DFT results

Ba4Nb0.25Ta1.75O9 in #176, statistically disordered mixed crystal
functional: DFT (r2SCAN)
mixing energy: -0.1 meV/atom
interaction parameter: -0.006 eV per shared site
density: 6.45 g/cm³
volume above Vegard's law: 0.0 %

(TixCr1−x)2GeC (x = 0.75) in #194, statistically disordered mixed crystal
functional: DFT (r2SCAN)
mixing energy: 19.5 meV/atom
interaction parameter: 0.208 eV per shared site
density: 5.87 g/cm³
volume above Vegard's law: -0.4 %

Ti3Al0.5Ga0.5 in #194, statistically disordered mixed crystal
functional: DFT (r2SCAN)
mixing energy: 0.8 meV/atom
interaction parameter: 0.013 eV per shared site
density: 4.87 g/cm³
volume above Vegard's law: 0.0 %

CaxSr1−xO (x = 0.892) in #225, statistically disordered mixed crystal
functional: DFT (r2SCAN)
mixing energy: 13.5 meV/atom
interaction parameter: 0.280 eV per shared site
density: 3.59 g/cm³
volume above Vegard's law: 0.2 %